Crystal; Symmetry; Method; Result
rhombohedral La8As3NTe4; R-3m; r2SCAN+rVV10; "E above hull 76 meV/atom; E_coh 5.41 eV per atom; DOS at the Fermi level 0.41 per eV per atom; band value of the electronic specific heat coefficient 15.4 mJ/(mol K²); ρ 6.44 g/cm³; DFT+SOC formation energy -1.791 eV per atom"
orthorhombic Mg2ZrIr3; Cmmm; DFT-r2SCAN; "E above hull 0.0 meV/atom; E_coh 5.78 eV per atom; DOS at the Fermi level 0.25 per eV per atom; band value of the electronic specific heat coefficient 3.60 mJ/(mol K²); ρ 12.59 g/cm³; DFT+SOC formation energy -0.673 eV per atom"
monoclinic HgAs2; C2/m; r2SCAN+rVV10; "E above hull 55 meV/atom; E_coh 2.23 eV per atom; DOS at the Fermi level 0.11 per eV per atom; band value of the electronic specific heat coefficient 0.81 mJ/(mol K²); ρ 7.30 g/cm³; DFT+SOC formation energy 0.046 eV per atom"
NbW2Mo3; Cmmm; DFT-r2SCAN; "E above hull 23 meV/atom; E_coh 6.60 eV per atom; DOS at the Fermi level 0.43 per eV per atom; band value of the electronic specific heat coefficient 6.12 mJ/(mol K²); ρ 12.9 g/cm³; DFT+SOC formation energy -0.044 eV per atom"
ZrTeS; C2/m; r2SCAN+rVV10; "E above hull 2 meV/atom; E_coh 5.28 eV per atom; DOS at the Fermi level 0.04 per eV per atom; band value of the electronic specific heat coefficient 0.30 mJ/(mol K²); ρ 5.07 g/cm³; DFT+SOC formation energy -1.422 eV per atom"
Ta5W4Rh; P4/mmm; DFT-r2SCAN; "E above hull 28 meV/atom; E_coh 7.90 eV per atom; DOS at the Fermi level 0.53 per eV per atom; band value of the electronic specific heat coefficient 12.4 mJ/(mol K²); ρ 17.39 g/cm³; DFT+SOC formation energy -0.190 eV per atom"
LaNi3Zn2; P6/mmm; DFT-r2SCAN; "E above hull 30 meV/atom; E_coh 3.81 eV per atom; DOS at the Fermi level 0.47 per eV per atom; band value of the electronic specific heat coefficient 6.60 mJ/(mol K²); ρ 8.10 g/cm³"
monoclinic ZrPtZn11; C2/m; DFT-r2SCAN; "E above hull 23 meV/atom; E_coh 2.37 eV per atom; DOS at the Fermi level 0.28 per eV per atom; band value of the electronic specific heat coefficient 8.5 mJ/(mol K²); ρ 8.70 g/cm³; DFT+SOC formation energy -0.249 eV per atom"
orthorhombic La8ZnIn3; Cmc21; DFT-r2SCAN; "E above hull 0.0 meV/atom; E_coh 3.78 eV per atom; DOS at the Fermi level 1.11 per eV per atom; band value of the electronic specific heat coefficient 31.4 mJ/(mol K²); ρ 6.56 g/cm³"
tetragonal Pd12Bi3Sb; P4/mmm; DFT-r2SCAN; "E above hull 42 meV/atom; E_coh 3.91 eV per atom; DOS at the Fermi level 0.92 per eV per atom; band value of the electronic specific heat coefficient 34.7 mJ/(mol K²); ρ 12.35 g/cm³; DFT+SOC formation energy -0.205 eV per atom"
rhombohedral BaCaCuAl; R3m; r2SCAN+rVV10; "E above hull 96 meV/atom; E_coh 3.19 eV per atom; DOS at the Fermi level 0.88 per eV per atom; band value of the electronic specific heat coefficient 8.28 mJ/(mol K²); ρ 3.40 g/cm³"
tetragonal Sc2TiIr3; P4/mmm; DFT-r2SCAN; "E above hull 17 meV/atom; E_coh 6.74 eV per atom; DOS at the Fermi level 0.42 per eV per atom; band value of the electronic specific heat coefficient 5.94 mJ/(mol K²); ρ 12.29 g/cm³; DFT+SOC formation energy -1.038 eV per atom"
orthorhombic VW2B4; Immm; DFT-r2SCAN; "E above hull 32 meV/atom; E_coh 7.01 eV per atom; DOS at the Fermi level 0.31 per eV per atom; band value of the electronic specific heat coefficient 5.04 mJ/(mol K²); ρ 11.79 g/cm³; DFT+SOC formation energy -0.512 eV per atom"
RhPdAl; I4mm; DFT-r2SCAN; "E above hull 84 meV/atom; E_coh 5.10 eV per atom; DOS at the Fermi level 0.47 per eV per atom; band value of the electronic specific heat coefficient 3.33 mJ/(mol K²); ρ 9.39 g/cm³"
trigonal Zr10BSb6; P-31m; DFT-r2SCAN; "E above hull 0.0 meV/atom; E_coh 5.47 eV per atom; DOS at the Fermi level 0.51 per eV per atom; band value of the electronic specific heat coefficient 20.4 mJ/(mol K²); ρ 7.63 g/cm³; DFT+SOC formation energy -0.864 eV per atom"
orthorhombic MgZrAgIn; Pmmm; DFT-r2SCAN; "E above hull 105 meV/atom; E_coh 3.39 eV per atom; DOS at the Fermi level 0.55 per eV per atom; band value of the electronic specific heat coefficient 5.16 mJ/(mol K²); ρ 6.83 g/cm³"
Pt2CuAu; C2/m; DFT-r2SCAN; "E above hull 30 meV/atom; E_coh 4.76 eV per atom; DOS at the Fermi level 0.44 per eV per atom; band value of the electronic specific heat coefficient 4.16 mJ/(mol K²); ρ 18.04 g/cm³; DFT+SOC formation energy -0.086 eV per atom"
CuPdSe2; Pmna; DFT-r2SCAN; "E above hull 35 meV/atom; E_coh 3.52 eV per atom; DOS at the Fermi level 0.29 per eV per atom; band value of the electronic specific heat coefficient 2.76 mJ/(mol K²); ρ 6.36 g/cm³"
hexagonal TaCoRh; P63/mmc; DFT-r2SCAN; "E above hull 50 meV/atom; E_coh 6.38 eV per atom; DOS at the Fermi level 0.48 per eV per atom; band value of the electronic specific heat coefficient 3.42 mJ/(mol K²); ρ 13.79 g/cm³; DFT+SOC formation energy -0.340 eV per atom"
hexagonal Mg3Ni2CuIn3; P-62m; DFT-r2SCAN; "E above hull 85 meV/atom; E_coh 2.94 eV per atom; DOS at the Fermi level 0.27 per eV per atom; band value of the electronic specific heat coefficient 5.76 mJ/(mol K²); ρ 6.51 g/cm³"
trigonal MgPtSbO6; P-31c; DFT-r2SCAN; "E above hull 85 meV/atom; E_coh 4.44 eV per atom; DOS at the Fermi level 0.31 per eV per atom; band value of the electronic specific heat coefficient 6.48 mJ/(mol K²); ρ 7.12 g/cm³; DFT+SOC formation energy -1.450 eV per atom"
tetragonal K3Cu2Br7; I4/mmm; r2SCAN+U+rVV10; "E above hull 36 meV/atom; DOS at the Fermi level 0.21 per eV per atom; band value of the electronic specific heat coefficient 6.0 mJ/(mol K²); ρ 3.98 g/cm³"
rhombohedral CsLiAuSb; R3m; r2SCAN+rVV10; "E above hull 42 meV/atom; E_coh 2.82 eV per atom; DOS at the Fermi level 0.02 per eV per atom; band value of the electronic specific heat coefficient 0.24 mJ/(mol K²); ρ 6.10 g/cm³; DFT+SOC formation energy -0.572 eV per atom"
tetragonal Ca5Zn2Bi; I4/mcm; DFT-r2SCAN; "E above hull 17 meV/atom; E_coh 2.41 eV per atom; DOS at the Fermi level 0.69 per eV per atom; band value of the electronic specific heat coefficient 12.96 mJ/(mol K²); ρ 3.72 g/cm³; DFT+SOC formation energy -0.450 eV per atom"